With r²SCAN, we obtain for CrP (space group P63/mmc) a volume-normalised absorption cross-section of a small spherical particle in water over 400–700 nm of 12 μm²/μm³ and a volume-normalised absorption cross-section of a small spherical particle in water over 700–1350 nm of 5.9 μm²/μm³. With r²SCAN, we obtain for TaW (space group C2/m, no. 12) a volume-normalised absorption cross-section of a small spherical particle in water over 400–700 nm of 13 μm²/μm³ and a volume-normalised absorption cross-section of a small spherical particle in water over 700–1350 nm of 5.2 μm²/μm³. Calculations on CaZrSb2 (space group R3m) with r²SCAN+rVV10 yield a volume-normalised absorption cross-section of a small spherical particle in water over 400–700 nm of 13 μm²/μm³ and a volume-normalised absorption cross-section of a small spherical particle in water over 700–1350 nm of 7.9 μm²/μm³. With r²SCAN, we obtain for ordered ScSe0.75S0.25 (space group Cmmm, no. 65) a volume-normalised absorption cross-section of a small spherical particle in water over 400–700 nm of 36 μm²/μm³ and a volume-normalised absorption cross-section of a small spherical particle in water over 700–1350 nm of 8.2 μm²/μm³.